Calculated properties

According to r2SCAN meta-GGA, rock-salt VN [Fm-3m] has an average phonon frequency of the V atoms of 217 cm⁻¹ and an average phonon frequency of the N atoms of 509 cm⁻¹.
At the r2SCAN meta-GGA level, NbMnNi4 [C2/m] shows an elastic modulus c46 of -5.7 GPa.
According to G0W0 from r2SCAN, TiSn3O8 [Immm] has a calculated G0W0 band gap of 3.92 eV.
At the harmonic phonons (r2SCAN, with PBEsol+U's Born charges) level, Sr2EuMgSi2O8 [P21/c] shows a r2SCAN-calculated lowest optical vibrational frequency at Γ (minus sign for imaginary modes) of 34 cm⁻¹, a r2SCAN wavenumber of the highest optical mode at Γ excluding the non-analytical term of 1069 cm⁻¹, a lowest cell-doubling phonon frequency (r2SCAN, negative if imaginary) of 35 cm⁻¹, a r2SCAN most negative phonon frequency (0 if no imaginary modes) of 0 cm⁻¹, a max. phonon freq. (r2SCAN) of 1070 cm⁻¹ and a r²SCAN mean phonon frequency of 390 cm⁻¹.
At the r2SCAN meta-GGA level, AcCuOTe [P4/nmm] (-1% biaxial strain in the (001) plane) shows a lattice parameter a of 4.248 Å, a cell length c of 9.609 Å, a ρ of 8.317 g/cc, a ⟨dNN⟩ of 2.564 Å, a shortest Te–neighbor distance in the first coordination shell of 2.652 Å and a largest Te–ligand distance in the first coordination shell of 2.652 Å.
At the r2SCAN meta-GGA level, LuNi5 [P6/mmm] shows a free-carrier plasma energy without interband screening of 4.59 eV, a minimum Drude plasma frequency over polarization directions of 4.43 eV, a lowest plasmon frequency of 8.71 eV, a plasmonic quality factor −ε1/ε2 at 633 nm of 0.30, an αs (opaque sample) of 35 % and a light transmittance τv of a 10 nm layer of 23 %.
According to r2SCAN meta-GGA, Sc4OsGa3 [P4/mmm] has a mean interband ε″ (800–2500 nm) of 16.
According to r2SCAN+rVV10, SrNdAlO4 [I4mm] has a ρ of 6.26 g/cc and a decomposition energy (negative if stable) of -1 meV atom⁻¹.
At the BEEF-vdW level, a Pt substitutional on Ni (site 1 of 2) in Ni3Al2 [Fdd2] (1 in 18) (remark: doubtful: it includes the strain energy of another functional's geometry) shows a ΔE_sub of -0.51 eV.
According to r2SCAN meta-GGA, Ca2Au7Sn [P-4m2] has a N(EF) of 0.33 per eV per atom.
At the HSE06 hybrid DFT level, the (1 0 1) face of Bi4Ta2O11 [P-1] (outermost layer 2 O (out of BiO2), subsurface Bi (out of BiO2) and Bi, from the bulk band edges) shows a surface electron affinity of 2.20 eV.
According to Boltzmann equation in the hybrid HSE06, LiVS2 [R3m] (temperature: 300) (remark: without scattering by spins) has an average κL at 300 K (HSE06, BTE) of 8.09 W/(m·K), a lattice thermal conductivity along the least conductive direction at 300 K (BTE, HSE06) of 1.98 W/(m·K) and an anisotropy factor κ_lat(max)/κ_lat(min) at T = 300 K from the BTE with the HSE06 hybrid functional of 5.61.
At the HSE06 hybrid DFT level, the (11-20) face of B5PAs3Sb [R3m] (6.8 Å film) shows a calculated minimum direct energy gap of 1.483 eV.
According to M05, B2CS [I-42d] has a calculated minimum direct energy gap of 3.048 eV.
At the DFT (PBEsol) level, RbSeO2F [P21/m] (-0.8% biaxial strain in the (001) plane) shows a strain-induced change in total energy of 0.636 meV atom⁻¹ and an average in-plane normal stress (+ tensile, − compressive) of -0.408 GPa.
At the r2SCAN+rVV10 level, KLaAg2Sb2 [P-3m1] shows a DOS at the Fermi level (SOC included) of 0.02 per eV per atom.
At the r2SCAN+rVV10 level, rock-salt EuTe [Fm-3m] shows a bulk modulus divided by modulus of rigidity of 1.42, a longitudinal wave speed cL of 3.30 km s⁻¹, a transverse acoustic velocity of 1.99 km s⁻¹, a vm of 2.20 km s⁻¹, a Debye temperature (ΘD) of 201 K and a κ_min of 0.38 W/(m·K). When it is measured, the Debye temperature is 140 K (calorimetric, specific heat).
At the r2SCAN meta-GGA level, WSiO4 [I41md] (on the lattice of RuWO4) shows a minimum optical phonon frequency ω_min at the Γ point (imaginary modes negative) of -303.1 cm⁻¹.
At the r2SCAN meta-GGA level, Sc4Co3Ga16 [P4/mmm] shows a ρλ product along the least favorable axis of 90.3 ×10⁻¹⁶ Ω m².
At the r2SCAN meta-GGA level, FeHSe2 [Pca21] shows a ρ of 5.33 g/cc and a cohesive energy per atom of 3.04 eV/atom.
At the r2SCAN+rVV10 level, amorphous Ge49Si8Te29Se14 (at.%) (remark: a learned potential made the glass; this method failed its lab check; its conductivities tend to be low) shows a vibrational thermal conductivity at 100 K in the Allen–Feldman model of 0.165 W/(m·K), a vibrational thermal conductivity at 150 K in the Allen–Feldman model of 0.175 W/(m·K), a vibrational thermal conductivity at 200 K in the Allen–Feldman model of 0.180 W/(m·K), a vibrational thermal conductivity at 250 K in the Allen–Feldman model of 0.182 W/(m·K), a vibrational thermal conductivity at 400 K in the Allen–Feldman model of 0.184 W/(m·K) and a vibrational thermal conductivity at 500 K in the Allen–Feldman model of 0.185 W/(m·K).
At the r2SCAN meta-GGA level, Nb12RhSn3 [Pmmm] shows a N(EF) of 0.86 per eV per atom.
At the r2SCAN+U level, Na2CaUO4 [P2/m] shows a U magnetic moment of 1.62 Bohr magnetons.
According to r2SCAN meta-GGA, CuAu8Ga2 [C2/m] has an interband ε2 at 0.5 eV of 72, an interband ε2 at 0.75 eV of 53, an interband ε2 at 1 eV of 34, an interband ε2 at 1.25 eV of 28, an interband ε2 at 1.5 eV of 21 and an interband ε2 at 2 eV of 14.